r2SCAN run on Ga2Pd5Zr (I4/mmm, tetragonal) finished: reflectance (450 nm) = 61 %, reflectance (550 nm) = 53 %, reflectance (633 nm) = 48 %, reflectance (650 nm) = 48 %
r2SCAN run on CuPt2Mg8 (C2/m, monoclinic) finished: reflectance (450 nm) = 71 %, reflectance (550 nm) = 77 %, reflectance (633 nm) = 78 %, reflectance (650 nm) = 78 %
r2SCAN run on Sc3Zr3RuBi2 (P-62m) finished: reflectance (450 nm) = 46 %, reflectance (550 nm) = 47 %, reflectance (633 nm) = 50 %, reflectance (650 nm) = 51 %
r2SCAN run on In2Ag3Sr (P6_3/mmc, hexagonal) finished: reflectance (450 nm) = 61 %, reflectance (550 nm) = 62 %, reflectance (633 nm) = 68 %, reflectance (650 nm) = 69 %
r2SCAN run on Ir4YSi2 (P4_2/mnm, tetragonal) finished: reflectance (450 nm) = 59 %, reflectance (550 nm) = 52 %, reflectance (633 nm) = 52 %, reflectance (650 nm) = 52 %
r2SCAN run on Ni4BaAs2 (Cmmm, orthorhombic) finished: reflectance (450 nm) = 47 %, reflectance (550 nm) = 54 %, reflectance (633 nm) = 55 %, reflectance (650 nm) = 55 %
r2SCAN run on Al8HfSc3 (P3m1, trigonal) finished: reflectance (450 nm) = 55 %, reflectance (550 nm) = 58 %, reflectance (633 nm) = 59 %, reflectance (650 nm) = 58 %
r²SCAN+rVV10 run on PdNi3Se8 (C2/m, monoclinic) finished: reflectance (450 nm) = 52 %, reflectance (550 nm) = 54 %, reflectance (633 nm) = 54 %, reflectance (650 nm) = 54 %
r2SCAN run on Al3FeHf2 (R-3m, rhombohedral) finished: reflectance (450 nm) = 49 %, reflectance (550 nm) = 50 %, reflectance (633 nm) = 51 %, reflectance (650 nm) = 52 %
r2SCAN run on Ni2ZrP2 (P-3m1, trigonal) finished: reflectance (450 nm) = 43 %, reflectance (550 nm) = 44 %, reflectance (633 nm) = 46 %, reflectance (650 nm) = 46 %
r2SCAN run on AgPd5Fe4 (P4/mmm, tetragonal) finished: reflectance (450 nm) = 56 %, reflectance (550 nm) = 59 %, reflectance (633 nm) = 61 %, reflectance (650 nm) = 61 %
r2SCAN run on La2ThRe2N6 (I4/mmm) finished: reflectance (450 nm) = 31 %, reflectance (550 nm) = 29 %, reflectance (633 nm) = 38 %, reflectance (650 nm) = 44 %
r2SCAN run on Co4ScCa (F-43m, cubic) finished: reflectance (450 nm) = 55 %, reflectance (550 nm) = 62 %, reflectance (633 nm) = 64 %, reflectance (650 nm) = 63 %
r2SCAN run on LaPt3As (I4mm) finished: reflectance (450 nm) = 45 %, reflectance (550 nm) = 48 %, reflectance (633 nm) = 41 %, reflectance (650 nm) = 46 %
r2SCAN run on SnAlCu2La (P4/nmm, tetragonal) finished: reflectance (450 nm) = 47 %, reflectance (550 nm) = 46 %, reflectance (633 nm) = 48 %, reflectance (650 nm) = 49 %
r2SCAN run on ZnPt4Y (F-43m, cubic) finished: reflectance (450 nm) = 59 %, reflectance (550 nm) = 56 %, reflectance (633 nm) = 55 %, reflectance (650 nm) = 55 %
r2SCAN run on Al5Zn3Sr2 (Ibam, orthorhombic) finished: reflectance (450 nm) = 57 %, reflectance (550 nm) = 55 %, reflectance (633 nm) = 56 %, reflectance (650 nm) = 56 %
r2SCAN run on PdRhLa2Ge4 (Amm2, orthorhombic) finished: reflectance (450 nm) = 43 %, reflectance (550 nm) = 46 %, reflectance (633 nm) = 46 %, reflectance (650 nm) = 48 %
r2SCAN run on Pd2CuAu3 (Cmmm) finished: reflectance (450 nm) = 51 %, reflectance (550 nm) = 58 %, reflectance (633 nm) = 62 %, reflectance (650 nm) = 63 %
r2SCAN run on Pt3Ni4 (Immm, orthorhombic) finished: reflectance (450 nm) = 65 %, reflectance (550 nm) = 70 %, reflectance (633 nm) = 72 %, reflectance (650 nm) = 72 %
r2SCAN run on Co2P (Pnma, orthorhombic) finished: reflectance (450 nm) = 49 %, reflectance (550 nm) = 51 %, reflectance (633 nm) = 52 %, reflectance (650 nm) = 52 %
r2SCAN run on Mg2Ni6N (Fm-3m) finished: reflectance (450 nm) = 46 %, reflectance (550 nm) = 41 %, reflectance (633 nm) = 49 %, reflectance (650 nm) = 51 %
r2SCAN run on Al3Au2PtZrHf2 (Amm2, orthorhombic) finished: reflectance (450 nm) = 50 %, reflectance (550 nm) = 51 %, reflectance (633 nm) = 50 %, reflectance (650 nm) = 49 %
r2SCAN run on Ag2Pd6Ge (P-62m, hexagonal) finished: reflectance (450 nm) = 55 %, reflectance (550 nm) = 57 %, reflectance (633 nm) = 61 %, reflectance (650 nm) = 61 %